Crystal; Space group; Method; Remark; Result
monoclinic Sn₅SSe₄; C2/m; DFT (PBEsol); -; E_f -0.45 eV per atom
amorphous Hf0.5Sn0.5O1.22N0.52 on GaN; -; r2SCAN meta-GGA; a learned potential made the glass; "dielectric film density 7.63 g/cc; electronic dielectric constant of the gate insulator 4.96"
orthorhombic Zr₄TiGa₃; Pmm2; r2SCAN meta-GGA; -; "Zr 4d partial density of states at the Fermi level per eV per Zr atom 1.07; Ti 3d partial density of states at the Fermi level per eV per Ti atom 1.02; Ga 4s partial density of states at the Fermi level per eV per Ga atom 0.008; Ga 4p partial density of states at the Fermi level per eV per Ga atom 0.23"
monoclinic ZrPdZn₁₁; C2/m; r2SCAN meta-GGA; -; "magnitude of e²qQ/h at the Pd site 30.8 MHz; highest-frequency Pd NQR line 9.12 MHz"